First-principles data

When monoclinic YNiNbO₅ (space group C2/m) is calculated with r2SCAN+U, the total magnetic moment is 0.00 μB per formula unit.
When Ba4Hg2Te3 (space group P-3m1) is calculated with r2SCAN+rVV10, the M_tot per f.u. is 0.00 μB.
We ran r²SCAN on rhombohedral ZrOS (space group R-3m) and found that its magnetic moment is 0.00 μB/formula unit.
When tetragonal Mn₂Co₂NiRhAl₂ (space group P-4m2) is calculated with r²SCAN, the magnetic moment is 9.15 μB per formula unit.
When monoclinic TiTaO₃ (space group C2) is calculated with r2SCAN+U, the magnetic moment is 0.00 μB/formula unit.
When Cs2PtSn3 (space group P-62m) is calculated with r2SCAN+rVV10, the net moment is 0.00 μB/formula unit.
When rhombohedral KPrO₂ (space group R-3m) is calculated with PBEsol+SOC (remark: other calculations of this phase find no net moment), the net moment per formula unit is 1.96 μB.
We ran r²SCAN on cubic Cu₃WO₆ (space group Pa-3) and found that its total magnetization is 0.00 μB per formula unit.
When tetragonal Ru₃Be (space group P4/nmm) is calculated with r²SCAN, the net magnetic moment is 0.00 μB/formula unit.
When Y6CdTl5 (space group Cmmm) is calculated with r²SCAN (remark: the magnetic order is undecided), the total spin moment is 1.06 μB/formula unit.
We ran HSE on CaB2C4 (space group Amm2) and found that its magnetic moment is 0.00 μB per formula unit.
When InB (space group C2/m) is calculated with r²SCAN, the total spin moment per formula unit is 0.00 μB.
When KMgAlSb2 (space group I-4m2) is calculated with HSEsol, the total magnetization is 0.00 μB per formula unit.
We ran r²SCAN on ScWCo2B2 (space group Pmn21) and found that its magnetic moment per formula unit is 0.00 μB.
When trigonal CaSnP₂ (space group P3m1) is calculated with r²SCAN, the net moment per formula unit is 0.00 μB.
When monoclinic RbSr₇Cu₄(AsO₄)₇(SO₄) (space group Pm) is calculated with r2SCAN+U, the net moment per formula unit is 0.00 μB.
We ran r2SCAN+U on orthorhombic K₃AgCrO₅ (space group Cmcm) and found that its magnetic moment per formula unit is 0.00 μB.
When hexagonal URhSn (space group P-62m) is calculated with LDA+SOC (remark: other calculations of this phase find no net moment), the magnetic moment is 1.71 μB per formula unit.
When monoclinic BiZn₃O₃F₅ (space group P2₁/m) is calculated with r2SCAN+rVV10, the total magnetic moment per formula unit is 0.00 μB.
When hexagonal NaTaWB₆ (space group P-6m2) is calculated with r²SCAN, the magnetic moment is 0.00 μB/formula unit.
When trigonal Bi₂MnGeTe₅ (space group P3m1) is calculated with r²SCAN (remark: another spin order may be lower), the total magnetic moment is 5.00 μB/formula unit.
We ran r²SCAN on SrCr2Si2O8 (space group P-3c1) and found that its magnetic moment is 0.00 μB/formula unit.
When rhombohedral Sr₂Br₃ (space group R3) is calculated with HSEsol, the total spin moment is 0.00 μB/formula unit.
When rhombohedral Mg₂Co₃Ga (space group R-3m) is calculated with GGA-PBEsol, the net magnetic moment is 3.58 μB per formula unit.